Computed values

According to r2SCAN, rhombohedral NdAlO3 (neodymium aluminum oxide) [R-3c, No. 167] has a volume of the unit cell (hexagonal axes, 30 atoms) of 318.3 Å³.

According to SevenNet-l3i5 (machine-learned potential), tetragonal Si5C3Ge2 [I-4m2, No. 119] (remark: doubtful: it relaxed to a cell whose proportions differ from the given one's by over 8%) has a unit-cell volume (Z = 2) of 285.8 Å³.